First-principles data

Formula & Symmetry & System & Functional & Result \\
\hline
ZrCuSiAs-type LaZnAsO & - & temp. 300 K & DFT-r2SCAN & wavenumber below which vibrational modes carry 50% of the heat current 61 1/cm; wavenumber below which vibrational modes carry 90% of the heat current 327 1/cm \\
ordered AgAl$_{0.5}$Ga$_{0.5}$SeTe & C2 & - & DFT-r2SCAN & m$_{h}$* (harmonic average over directions) 0.358 mₑ \\